Computed values

| Compound | Method | Interface energy [J/m²] |
|---|---|---|
| Li on GaAs(110) | r2SCAN meta-GGA | -3.42 |
| silicon(111) covered by diplatinum silicide, with interfacial Er | r2SCAN meta-GGA | -0.31 |
| 4H-SiC(0001) covered by Ni2In3 | r2SCAN meta-GGA | 1.69 |
| Nb3Ga2 on GaSb(110) | r2SCAN meta-GGA | 1.10 |
| cadmium sulfide (10-10) covered by copper | r2SCAN meta-GGA | 1.00 |
| Ca5Si3 on SiGe(110) | r2SCAN meta-GGA | 0.17 |
| Os on GaP(110) | r2SCAN meta-GGA | 1.56 |
| boron phosphide (110) covered by LaIr5 | r2SCAN meta-GGA | 0.55 |
| germanium(111) covered by copper | r2SCAN meta-GGA | 0.88 |
| Cd2SeTe(001) covered by indium | r2SCAN meta-GGA | 0.10 |
| WNi4 on AlGaN2(000-1) | r2SCAN meta-GGA | 2.61 |
| 6H-SiC(0001) covered by Au5Sn | r2SCAN meta-GGA | 1.23 |
| cadmium sulfide (0001) covered by tungsten | r2SCAN meta-GGA | 1.35 |
| CoAl on InAlP2(001) | r2SCAN meta-GGA | 1.11 |
| RhPb2 on AlAs(001) | r2SCAN meta-GGA | 0.61 |
| H-terminated diamond(111) covered by MgPd | r2SCAN meta-GGA | 0.18 |